LiSbSe$_2$ (space group No. 11)
functional: PW91
volume of the unit cell: 196.9 Å³
number of formula units Z: 2
volume per atom: 24.61 Å³

spinel magnesium scandium selenide
functional: r²SCAN
volume of the unit cell: 1393 Å³
number of atoms in the cell: 56

scheelite-type BaMoO4 (space group I41/a)
functional: vdW-DF2
volume of the unit cell: 428.9 Å³
number of formula units Z: 4
volume per atom: 17.87 Å³

TiZrSr$_2$O$_6$ (space group No. 123)
functional: AM05+U
volume of the unit cell: 132.0 Å³
number of atoms in the cell: 10
volume per atom: 13.20 Å³